Computed values

crystal  symmetry  method  ε′(633 nm)  imaginary part of the dielectric constant at a wavelength of 633 nm
La2NiGa7  I41md  r2SCAN  0.05  25
LaSc₃Ni₈  P3m1, No. 156  r2SCAN  -4.0  25
Ca₃Mg₂Pt₃  P6₃/mcm, No. 193  r2SCAN  -8.1  13
NiPd₃Cu₄  P4/mmm, No. 123  r2SCAN  -10  19
LaHf₄N₆  Cmcm, No. 63  r2SCAN  4.7  0.92
Sc₈As₃PTe₄  R-3m, No. 166  r2SCAN  6.4  8.6
Mg4IrAu3  P4/mmm  r2SCAN  -22  17
Mg₂NiGa₂  C2/m, No. 12  r2SCAN  -8.6  16
BaCa3Al8  R3m  r2SCAN  -7.5  18
CaLaRh₄Ge₄  P4/mmm, No. 123  r2SCAN  0.24  15
Ca5In2Sn  I4/mcm  r2SCAN  -1.9  16
LaRu₂AlC  Cmcm, No. 63  r2SCAN  -0.88  21
La₈Ir₃Te₄S  R-3m, No. 166  r²SCAN+rVV10  11  4.1
SrCaZn₃  Cmcm, No. 63  r2SCAN  -12  8.6
Zr2CrRh  P4/mmm  r2SCAN  -5.0  24
Hf₃Ir₇Si₄  C2/m, No. 12  r2SCAN  9.2  20
TiIrZn  P-3m1, No. 164  r2SCAN  3.7  27
TiRh₄Zn₂Ge  P4/mmm, No. 123  r2SCAN  15  21
MnNiPtZn  I-4m2, No. 119  r2SCAN  -6.0  35
Hf4MnZn3  P4/mmm  r2SCAN  8.6  27
NaLiSn₂S₄  Fmm2, No. 42  r2SCAN  2.9  1.7
Y2CuGe3  Fmmm  r2SCAN  4.5  28
BaSr₄Al₉  R-3m, No. 166  r2SCAN  1.5  20
CaY₂In₉  P4/mmm, No. 123  r2SCAN  -23  25
CuAl2-type AgIn₂  -  r2SCAN  -31  20
Pd₆Si₂B  P-62m, No. 189  r2SCAN  5.8  15
V₆MoRh  Cmmm, No. 65  r2SCAN  -4.2  28
TaNbC  C2/m, No. 12  r2SCAN  5.7  22
Ca₂Ni₄AlGe₃  P-4m2, No. 115  r2SCAN  -5.9  12
LaNiCuP₂  I-4m2, No. 119  r2SCAN  -0.01  10
Y₂Ni₄AlGe₃  P-4m2, No. 115  r2SCAN  -3.0  12
Gd2Ir2O7  Fd-3m  r2SCAN  4.3  0.04